Simulation summary

We ran r2SCAN on In5Ba (P6/mmm) and found that its field gradient Vzz (Ba) is -0.53 ×10²¹ V/m², its field gradient's asymmetry (Ba) is 0.00, its quadrupole coupling size (Ba) is 3.02 MHz and its highest NQR line (Ba) is 1.51 MHz.
When Fe13Si2 (P-1) is calculated with r2SCAN, the elastic constant (C11) is 290 GPa, the elastic constant (C12) is 123 GPa, the elastic constant (C13) is 114 GPa, the elastic constant (C22) is 266 GPa, the elastic constant (C23) is 107 GPa and the elastic constant (C33) is 296 GPa.
When substitutional promethium on the calcium site (PmCa) in monoclinic Ga2CaO4 (Wyckoff site 4e at 0.46, 0.24, 0.15, growth conditions giving the lowest defect formation energy) is calculated with r2SCAN with HSE06 band edges (remark: further charges may be stable), the formation energy with Fermi level at valence band top (charge +1) is -3.26 eV and the formation energy with Fermi level at valence band top (charge 0) is 1.57 eV.
We ran r2SCAN on ErPdBi (F-43m) and found that its density of states within about 0.4 eV of the Fermi level is 1.483 states/eV per atom, its spin polarisation near the Fermi level is -92.13 % and its largest spin moment on one atom is 2.812 μB.
When a Ga6P5As(10-10) slab (P31m) (5.8 Å thick layer) is calculated with HSE06, the surface electron affinity is 4.31 eV.
When Zr2NiAu3Al2 (P3m1) is calculated with r2SCAN, the states at Fermi level with spin-orbit coupling is 0.44 per eV per atom.
When Al2Zn3Te6 (R3) is calculated with HSEsol, the computed band gap is 2.48 eV.
When Na3GdMn3O15As3 (P63/m) is calculated with r2SCAN+U shifted to the HSE06 gap, the refractive index at long wavelengths is 1.84, the electronic permittivity is 3.38, the refractive index at 589 nm is 1.89, the birefringence at long wavelengths is 0.094, the birefringence at 589 nm is 0.113 and the Abbe number is 21.
We ran r2SCAN on Hf4ScN5 (I4/m) and found that its field gradient Vzz (Sc) is -0.32 ×10²¹ V/m², its field gradient's asymmetry (Sc) is 0.00, its quadrupole coupling size (Sc) is 1.70 MHz, its highest NQR line (Sc) is 0.364 MHz, its field gradient Vzz (Hf) is 1.16 ×10²¹ V/m² and its field gradient's asymmetry (Hf) is 0.38.
When CrPdLaO6 (P-31c) is calculated with r2SCAN, the energy above hull is 135 meV/atom, the cohesive energy is 5.12 eV/atom and the density is 5.67 g/cm³.
We ran r2SCAN+U on AgNiPd2O6 (C2/m) and found that its site moments (Ni) is 1.07 μB.
We ran r2SCAN on CuLiO (I4/mmm) (calculated at 300 K) and found that its median free path (heat carriers) is 48 nm, its median speed (heat carriers) is 2.6 km/s and its median lifetime (heat carriers) is 14 ps.
When NbTiGe (P4/nmm) is calculated with r2SCAN, the plasma frequency is 2.88 eV, the rms Fermi velocity is 3.26 ×10⁵ m/s, the resistivity times mean free path is 21.4 ×10⁻¹⁶ Ω m², the lowest plasma frequency is 2.67 eV, the highest plasma frequency is 2.98 eV and the resistivity times mean free path along best axis is 20.2 ×10⁻¹⁶ Ω m².
We ran r2SCAN on Sr8Ba (C2/m) and found that its elastic constant (C46) is -0.3 GPa.
When PdRu3Ti4 (Pmmm) is calculated with r2SCAN, the bulk modulus is 210 GPa.
When LaPtZn2 (Cmcm) is calculated with r2SCAN, the permittivity at 633 nm (ε1) is 3.2 and the permittivity at 633 nm (ε2) is 22.
We ran r2SCAN+U on FeCuF6 (R-3) (calculated at 600 K) and found that its frequency below which heat is carried in 100 nm grains (50%) is 93 cm-1 and its frequency below which heat is carried in 100 nm grains (90%) is 324 cm-1.
When C18H16ClN2OP (P-1) is calculated with r2SCAN+rVV10, the field gradient Vzz (Cl) is 34.9 ×10²¹ V/m², the field gradient's asymmetry (Cl) is 0.07, the quadrupole coupling size (Cl) is 68.9 MHz and the highest NQR line (Cl) is 34.5 MHz.
We ran r2SCAN on Sb on InGaP2(110) and found that its interface energy is 0.591 J/m².
We ran r2SCAN on ZrSbH (P-6m2) and found that its nearest neighbours (Zr–H) is 2.18 Å and its nearest neighbours (Sb–H) is 2.95 Å.
When MgTlLiNaSbSe4 (R3m) is calculated with r2SCAN+rVV10, the volume is 25.0 Å³ per atom.
We ran r2SCAN on GaIr3Ca2 (R-3m) and found that its states at the Fermi level is 0.65 per eV per atom.
We ran r2SCAN on a ScY3O6(1 0 0) slab (Cmc21) (outermost layer Y, subsurface 2 O) and found that its outer atoms move out from slab middle (Y) is -0.65 Å.
When the (110) surface of YGe3 (Cmcm) (ending in Y over Ge) is calculated with r2SCAN, the tensile surface stress averaged over directions is -0.1 N/m.